Calculated properties

Calculations on monoclinic Mo3NiTe3 [C2/m] with r2SCAN+rVV10 yield a calculated VBM–CBM gap of 0.0 eV.
With DFT-r2SCAN, we obtain for hexagonal Al3Co [P6_3/mmc] a calculated VBM–CBM gap of 0.0 eV.
With r2SCANh+SOC, we obtain for rhombohedral Ge2Sb2Se5 [R3m] a calculated VBM–CBM gap of 0.2 eV.
Calculations on orthorhombic ordered Mo0.25W0.75 [Immm] ((010) in-plane biaxial strain of -1%) with DFT-r2SCAN yield a calculated VBM–CBM gap of 0.0 eV.
With optPBE-vdW, we obtain for the (110) surface plane of tetragonal Fe3Ti2Sc [P4/mmm] (12.5 Å thick layer) a calculated VBM–CBM gap of 0.0 eV.
With DFT-HSE06, we obtain for rhombohedral Lu4Sr3O9 [R3] a calculated VBM–CBM gap of 5.0 eV.
With DFT-HSE06, we obtain for trigonal Cr2Tl3RbCl9 [P-3m1] a calculated VBM–CBM gap of 0.5 eV.
Calculations on triclinic Cr3Mn3Te2O16 [P1] with DFT-HSE06 yield a calculated VBM–CBM gap of 1.5 eV.
Calculations on La4Sb3As [Cmmm] with DFT-HSE06 yield a calculated VBM–CBM gap of 0.0 eV.
Calculations on trigonal InSb2 [P-3m1] with DFT-PBEsol yield a calculated VBM–CBM gap of 0.0 eV.
Calculations on SrMg2Ti2O7 [Cm] (Cm order with 50% unlike pairs) with DFT-HSE06 yield a calculated VBM–CBM gap of 2.5 eV.
With DFT-r2SCAN, we obtain for trigonal LaCaNaH6 [P3] a calculated VBM–CBM gap of 3.5 eV.
With DFT-HSE06, we obtain for CaGd2Te4 [P2/m] a calculated VBM–CBM gap of 1.2 eV.
With HSE12s+SOC, we obtain for a (100) slab of MnWTa2 (parent-cubic {110} orientation, with a thickness of about 9 Å) a calculated VBM–CBM gap of 0.0 eV.
Calculations on orthorhombic TaZr2C3 [Pnma] with DFT-r2SCAN yield a calculated VBM–CBM gap of 0.0 eV.
With DFT-HSE06, we obtain for Rb6AuH2Cl3 [C2/m] a calculated VBM–CBM gap of 3.8 eV.
With DFT-HSE06, we obtain for trigonal Mn2La4As5 [P-3m1] a calculated VBM–CBM gap of 0.0 eV.
Calculations on tetragonal Ni2CoFe [P4/mmm] ((001) in-plane biaxial strain of -2%) with DFT (LDA) yield a calculated VBM–CBM gap of 0.0 eV.
With DFT-r2SCAN, we obtain for monoclinic UEuSr2O6 [P2_1/c] a calculated VBM–CBM gap of 0.0 eV.
Calculations on tetragonal AuCuSr4Sb2 [P4/mmm] (fixed Sr4CuAuBi2 cell) with DFT-r2SCAN yield a calculated VBM–CBM gap of 0.4 eV.
Calculations on orthorhombic MoV2Ti [Immm] with DFT-HSE06 yield a calculated VBM–CBM gap of 0.0 eV.
In experiments on Cd0.75Hg0.25Te (alloy, F-43m), the optical gap is 1.15 eV (film, electrodeposited as x = 0.72, annealed at 300 C with Hg loss, optical absorption). Calculations on Cd3HgTe4 [Pmm2] with DFT-r2SCAN yield a calculated VBM–CBM gap of 0.7 eV.
Calculations on monoclinic C6H8ClNO3 [P2_1/c] with DFT-HSE06 yield a calculated VBM–CBM gap of 4.2 eV.
With DFT-HSE06, we obtain for tetragonal Mg3CaSiN4 [I4_1/a] a calculated VBM–CBM gap of 3.7 eV.
Calculations on rhombohedral Sn2CuCo2Hf2Li [R3m] with DFT-r2SCAN yield a calculated VBM–CBM gap of 0.5 eV.
With DFT-r2SCAN, we obtain for VNi [I41/amd] a calculated VBM–CBM gap of 0.0 eV.
Calculations on orthorhombic PtGeSe [Pca2_1] with DFT-HSE06 yield a calculated VBM–CBM gap of 0.9 eV.
Calculations on orthorhombic FeMn [Cmmm] ((010) in-plane biaxial strain of -1.2%) with DFT-r2SCAN (remark: doubtful: it relaxed to a cell whose proportions differ from the given one's by over 8%) yield a calculated VBM–CBM gap of 0.0 eV.
With PBEsol+DMFT, we obtain for tetragonal Au5Rh3 [I-4m2] a calculated VBM–CBM gap of 0.0 eV.
With DFT-HSE06, we obtain for tetragonal Ti2GeO6 [P4_2/mnm] a calculated VBM–CBM gap of 3.0 eV.
Calculations on trigonal NbTi2O6 [P-31m] with DFT-HSE06 yield a calculated VBM–CBM gap of 1.1 eV.
Calculations on trigonal PtTlKF6 [P-31c] with DFT-HSE06 yield a calculated VBM–CBM gap of 4.2 eV.